Calculated properties

Within r2SCAN, TiIrGe (P-62c, no. 190) is found to have a Ti 3d orbital occupancy per atom of 2.8, a centroid of the occupied Ti 3d PDOS (EF = 0) of -2.36 eV, an Ir 5d orbital occupancy per atom of 8.0, a centroid of the occupied Ir 5d PDOS (EF = 0) of -3.53 eV, a Ge 4s orbital occupancy per atom of 1.4 and a centroid of the occupied Ge 4s PDOS (EF = 0) of -9.73 eV.
Ge₃Si₂C (P3m1, no. 156) (+1% biaxial strain in the (10-10) plane) was studied in HISS, where its volume per atom equals 18.1 Å³ per atom.
MoFeCoSi (F-43m, no. 216) was studied in r2SCAN (remark: without LO-TO splitting), where its highest-frequency Γ mode without LO–TO splitting equals 302 1/cm.
Within PBEsol, Mg₄Zn₄S₇Se (P3m1, no. 156) is found to have a bulk modulus B0 of 65 GPa.